Task: estimate the DFT (r2SCAN) result for Bi1 Cu2 O3 [No. 14].
Answer: energy above hull 104 meV/atom, cohesive energy 3.93 eV/atom, states at Fermi level 0.23 per eV per atom, unenhanced Sommerfeld coefficient 3.24 mJ/(mol K²), density 7.80 g/cm³ and formation energy with spin-orbit coupling -0.755 eV/atom

Q: What does DFT (r2SCAN) give for Ag3 Au1 Ca4 [No. 123]?
A: The energy above hull is 32 meV/atom, the cohesive energy is 2.96 eV/atom, the states at Fermi level is 0.77 per eV per atom, the unenhanced Sommerfeld coefficient is 14.48 mJ/(mol K²), the density is 5.74 g/cm³ and the formation energy with spin-orbit coupling is -0.416 eV/atom.

Q: What does DFT (r2SCAN) give for Al2 Nb3 Ti3 [No. 47]?
A: The energy above hull is 30 meV/atom, the cohesive energy is 5.33 eV/atom, the states at Fermi level is 0.78 per eV per atom, the unenhanced Sommerfeld coefficient is 14.72 mJ/(mol K²) and the density is 5.84 g/cm³.

Q: What does DFT (r2SCAN) give for Ca1 Cu1 Ru1 [No. 74]?
A: The energy above hull is 4 meV/atom, the cohesive energy is 4.16 eV/atom, the states at Fermi level is 0.43 per eV per atom, the unenhanced Sommerfeld coefficient is 3.00 mJ/(mol K²) and the density is 6.62 g/cm³.

Task: estimate the DFT (r2SCAN) result for La6Ir3O [Cmc21].
Answer: energy above hull 19 meV/atom, cohesive energy 5.97 eV/atom, states at Fermi level 0.67 per eV per atom, unenhanced Sommerfeld coefficient 15.8 mJ/(mol K²), density 8.37 g/cm³ and formation energy with spin-orbit coupling -1.171 eV/atom

Q: What does DFT (r2SCAN) give for NiPt2Cu [R-3m]?
A: The energy above hull is 25 meV/atom, the cohesive energy is 5.11 eV/atom, the states at Fermi level is 0.69 per eV per atom, the unenhanced Sommerfeld coefficient is 6.44 mJ/(mol K²), the density is 15.74 g/cm³ and the formation energy with spin-orbit coupling is -0.124 eV/atom.

Q: What does DFT (r2SCAN) give for B1 Pt2 Yb1 [No. 180]?
A: The energy above hull is 0.0 meV/atom, the cohesive energy is 5.88 eV/atom, the states at Fermi level is 1.35 per eV per atom, the unenhanced Sommerfeld coefficient is 12.72 mJ/(mol K²), the density is 14.84 g/cm³ and the formation energy with spin-orbit coupling is -0.983 eV/atom.

Task: estimate the DFT (r2SCAN) result for Ca2 Pt2 Si1 [No. 15].
Answer: energy above hull 0.0 meV/atom, cohesive energy 5.12 eV/atom, states at Fermi level 0.42 per eV per atom, unenhanced Sommerfeld coefficient 4.90 mJ/(mol K²), density 8.01 g/cm³ and formation energy with spin-orbit coupling -1.065 eV/atom

Q: What does DFT (r2SCAN) give for Y4CuSn8 [Pmm2]?
A: The energy above hull is 24 meV/atom, the cohesive energy is 4.15 eV/atom, the states at Fermi level is 0.36 per eV per atom, the unenhanced Sommerfeld coefficient is 11.0 mJ/(mol K²), the density is 6.91 g/cm³ and the formation energy with spin-orbit coupling is -0.577 eV/atom.

Q: What does r2SCAN+rVV10 give for CuZnSn2As4 [I-4]?
A: The energy above hull is 33 meV/atom, the cohesive energy is 3.25 eV/atom, the states at Fermi level is 0.33 per eV per atom, the unenhanced Sommerfeld coefficient is 6.24 mJ/(mol K²), the density is 5.71 g/cm³ and the formation energy with spin-orbit coupling is -0.126 eV/atom.

Q: What does DFT (r2SCAN) give for Ga1 Mg4 Sn1 [No. 123]?
A: The energy above hull is 34 meV/atom, the cohesive energy is 2.33 eV/atom, the states at Fermi level is 0.37 per eV per atom, the unenhanced Sommerfeld coefficient is 5.22 mJ/(mol K²), the density is 3.28 g/cm³ and the formation energy with spin-orbit coupling is -0.175 eV/atom.

Task: estimate the DFT (r2SCAN) result for Nb1 Ru1 Ta2 [No. 123].
Answer: energy above hull 0.0 meV/atom, cohesive energy 7.47 eV/atom, states at Fermi level 0.44 per eV per atom, unenhanced Sommerfeld coefficient 4.12 mJ/(mol K²), density 13.87 g/cm³ and formation energy with spin-orbit coupling -0.320 eV/atom

Task: estimate the r2SCAN+U result for K2 Na2 Nb1 O12 W3 [No. 25].
Answer: energy above hull 16 meV/atom, states at Fermi level 0.07 per eV per atom, unenhanced Sommerfeld coefficient 3.2 mJ/(mol K²), density 6.55 g/cm³ and states at Fermi level with spin-orbit coupling 0.08 per eV per atom

Q: What does DFT (r2SCAN) give for Ba3 Pd2 [No. 148]?
A: The energy above hull is 6 meV/atom, the cohesive energy is 3.36 eV/atom, the states at Fermi level is 0.58 per eV per atom, the unenhanced Sommerfeld coefficient is 6.80 mJ/(mol K²) and the density is 5.81 g/cm³.

Task: estimate the DFT (r2SCAN) result for Al1 Au3 Sr2 [No. 25].
Answer: energy above hull 46 meV/atom, cohesive energy 3.64 eV/atom, states at Fermi level 0.58 per eV per atom, unenhanced Sommerfeld coefficient 8.22 mJ/(mol K²), density 8.59 g/cm³ and formation energy with spin-orbit coupling -0.740 eV/atom

Q: What does DFT (r2SCAN) give for La5Co2Cu [I4/mcm]?
A: The energy above hull is 99 meV/atom, the cohesive energy is 4.11 eV/atom, the states at Fermi level is 0.95 per eV per atom, the unenhanced Sommerfeld coefficient is 18.00 mJ/(mol K²) and the density is 6.96 g/cm³.

Q: What does DFT (r2SCAN) give for Au3 Sc4 Sn1 [No. 166]?
A: The energy above hull is 50 meV/atom, the cohesive energy is 4.49 eV/atom, the states at Fermi level is 0.48 per eV per atom, the unenhanced Sommerfeld coefficient is 9.12 mJ/(mol K²), the density is 9.05 g/cm³ and the formation energy with spin-orbit coupling is -0.809 eV/atom.

Q: What does DFT (r2SCAN) give for CaRh6Bi4 [P-6m2]?
A: The energy above hull is 79 meV/atom, the cohesive energy is 4.21 eV/atom, the states at Fermi level is 0.50 per eV per atom, the unenhanced Sommerfeld coefficient is 12.9 mJ/(mol K²), the density is 11.47 g/cm³ and the formation energy with spin-orbit coupling is -0.164 eV/atom.

Q: What does DFT (r2SCAN) give for Co1 Ga4 Ni3 [No. 139]?
A: The energy above hull is 46 meV/atom, the cohesive energy is 4.08 eV/atom, the states at Fermi level is 0.31 per eV per atom, the unenhanced Sommerfeld coefficient is 5.84 mJ/(mol K²) and the density is 8.93 g/cm³.

Q: What does DFT (r2SCAN) give for Hf1 Mg2 N6 Nb3 [No. 12]?
A: The energy above hull is 86 meV/atom, the cohesive energy is 6.21 eV/atom, the states at Fermi level is 0.28 per eV per atom, the unenhanced Sommerfeld coefficient is 8.0 mJ/(mol K²), the density is 7.67 g/cm³ and the formation energy with spin-orbit coupling is -1.393 eV/atom.

Task: estimate the DFT (r2SCAN) result for Al3 Ir4 Zn1 [No. 166].
Answer: energy above hull 0.0 meV/atom, cohesive energy 5.98 eV/atom, states at Fermi level 0.13 per eV per atom, unenhanced Sommerfeld coefficient 2.56 mJ/(mol K²), density 14.17 g/cm³ and formation energy with spin-orbit coupling -0.862 eV/atom

Q: What does DFT (r2SCAN) give for Au1 Ba1 Zn1 [No. 187]?
A: The energy above hull is 1 meV/atom, the cohesive energy is 2.90 eV/atom, the states at Fermi level is 0.66 per eV per atom, the unenhanced Sommerfeld coefficient is 4.68 mJ/(mol K²), the density is 7.92 g/cm³ and the formation energy with spin-orbit coupling is -0.595 eV/atom.

Task: estimate the r2SCAN+rVV10 result for BaAsF [C2/m].
Answer: energy above hull 118 meV/atom, cohesive energy 4.57 eV/atom, states at Fermi level 0.11 per eV per atom, unenhanced Sommerfeld coefficient 0.78 mJ/(mol K²) and density 5.28 g/cm³

Task: estimate the DFT (r2SCAN) result for LiAu3 [Pm-3m].
Answer: energy above hull 0.0 meV/atom, cohesive energy 3.33 eV/atom, states at Fermi level 0.29 per eV per atom, unenhanced Sommerfeld coefficient 2.76 mJ/(mol K²), density 15.23 g/cm³ and formation energy with spin-orbit coupling -0.376 eV/atom